Q: What does LAK give for tetragonal Cs₂SrZnBi₂ [P4̄m2, tetragonal]?
A: The volume of the unit cell (6 atoms) is 269.4 Å³ and the volume per atom is 44.91 Å³.

Q: What does DFT-PBEsol give for rhombohedral potassium hexafluoroosmate(V) [R3̄, rhombohedral]?
A: The volume of the unit cell (hexagonal axes, 24 atoms) is 360.0 Å³ and the volume per atom is 15.00 Å³.

Q: What does MACE-MPA-0 (machine-learned potential) give for tetragonal Rb₅AuO₂Se [P4/mmm, tetragonal]?
A: The volume of the unit cell (9 atoms) is 297.1 Å³.

Q: What does DFT-r2SCAN give for rock-salt VN [Fm-3m]?
A: The volume of the unit cell is 69.70 Å³ and the number of formula units Z is 4.

Q: What does optB86b-vdW give for orthorhombic MoWGe₄ [Cmmm, orthorhombic]?
A: The volume of the unit cell is 182.1 Å³, the number of formula units Z is 2 and the volume per atom is 15.18 Å³.

Q: What does DFT-r2SCAN give for rhombohedral Ca₃GeN₃ [R3̄, rhombohedral]?
A: The volume of the unit cell (hexagonal axes) is 677.5 Å³ and the number of formula units Z is 6.

Q: What does SevenNet-0+D3(BJ) (machine-learned potential) give for Rb2Sn2O3 [R-3m]?
A: The volume of the unit cell (hexagonal axes, 21 atoms) is 483.1 Å³.

Q: What does DFT-PBEsol give for orthorhombic HfZrTi₂Si₄ [Pmmm, orthorhombic]?
A: The volume of the unit cell is 125.6 Å³ and the number of formula units Z is 1.

Task: estimate the DFT-r2SCAN result for Ti6RhCu [I4/mmm].
Answer: volume of the unit cell (Z = 2) 252.1 Å³

Q: What does DFT-r2SCAN give for CdHg2Zn2Te5 [R3m]?
A: The volume of the unit cell (hexagonal axes) is 978.5 Å³, the number of formula units Z is 3 and the volume per atom is 32.62 Å³.

Task: estimate the PET-OMat-S (machine-learned potential) result for SrRuSn3 [I4mm].
Answer: volume of the unit cell 267.0 Å³ and number of formula units Z 2

Q: What does DFT-r2SCAN give for hexagonal La₃AlVS₇ [P6₃, hexagonal]?
A: The volume of the unit cell is 551.0 Å³ and the number of atoms in the cell is 24.

Task: estimate the DFT-PBEsol result for tetragonal Sn₂TeSe [P4/mmm, tetragonal].
Answer: volume of the unit cell 114.6 Å³ and number of formula units Z 1

Q: What does r²SCAN+D4 give for orthorhombic Nd₂Te₅ [Cmcm, orthorhombic]?
A: The volume of the unit cell (28 atoms) is 875.3 Å³ and the volume per atom is 31.26 Å³.

Q: What does DFT-PBEsol give for tetragonal thorium nitride chloride [P4/nmm, tetragonal]?
A: The volume of the unit cell (Z = 2) is 112.7 Å³.

Task: estimate the PBE+D3(BJ) result for hexagonal La₅Sn₃ [P6₃/mcm, hexagonal].
Answer: volume of the unit cell (Z = 2) 540.5 Å³

Task: estimate the DFT-r2SCAN result for tetragonal CuAu₅As₂ [I4/mmm, tetragonal].
Answer: volume of the unit cell (16 atoms) 451.0 Å³

Q: What does r²SCAN+rVV10 give for monoclinic Zn₂AuSbO₆ [P2₁/c, monoclinic]?
A: The volume of the unit cell (Z = 2) is 264.6 Å³ and the volume per atom is 13.23 Å³.

Q: What does DFT-HSE06 give for tetragonal CsRb₂BiO₄ [I4̄2m, tetragonal]?
A: The volume of the unit cell is 406.9 Å³ and the number of formula units Z is 2.

Task: estimate the DFT-PBEsol result for CsLiHgF6 [P3m1] (remark: doubtful: two programs disagree under PBEsol).
Answer: volume of the unit cell 175.6 Å³ and number of formula units Z 1

Q: What does r²SCAN+D3(BJ) give for C26H28N4O2 [P21/c]?
A: The volume of the unit cell (120 atoms) is 1060 Å³.

Q: What does DFT-PBE give for LaRh3Co3Sn4 [P-6m2]?
A: The volume of the unit cell is 198.0 Å³, the number of atoms in the cell is 11 and the volume per atom is 18.00 Å³.

Q: What does DFT-PBE give for Cu [Fm-3m]?
A: The volume of the unit cell is 48.01 Å³ and the number of atoms in the cell is 4.

Q: What does revPBE+D3(BJ) give for rhombohedral CuAlSSe [R3m, rhombohedral]?
A: The volume of the unit cell (hexagonal axes, Z = 3) is 233.0 Å³.

Task: estimate the PBE+D3(BJ) result for trigonal ZrSn₂SSe₅ [P3m1, trigonal].
Answer: volume of the unit cell (Z = 1) 222.2 Å³

Q: What does r²SCAN+U give for Mg2V4O9 [C2/c]?
A: The volume of the unit cell (Z = 4) is 604.2 Å³.

Task: estimate the DFT-PBEsol result for tetragonal MgNi₂Al [P4/mmm, tetragonal].
Answer: volume of the unit cell (Z = 1) 50.81 Å³

Task: estimate the DFT-HSE06 result for trigonal Ca₃Al₃Ge₂TaO₁₄ [P321, trigonal].
Answer: volume of the unit cell 282.0 Å³ and number of formula units Z 1

Q: What does DFT-r2SCAN give for monoclinic SrSiN₂ [P2₁/c, monoclinic]?
A: The volume of the unit cell is 220.3 Å³, the number of atoms in the cell is 16 and the volume per atom is 13.77 Å³.

Q: What does rev-vdW-DF2 give for hexagonal B₂NSb [P6̄m2, hexagonal]?
A: The volume of the unit cell (Z = 1) is 61.53 Å³.

Q: What does DFT-PBEsol give for monoclinic Sn₄Si₇C [Pm, monoclinic]?
A: The volume of the unit cell (Z = 1) is 265.0 Å³.

Q: What does DFT-r2SCAN give for tetragonal HfNbAu [P4/nmm, tetragonal]?
A: The volume of the unit cell is 112.7 Å³, the number of formula units Z is 2 and the volume per atom is 18.79 Å³.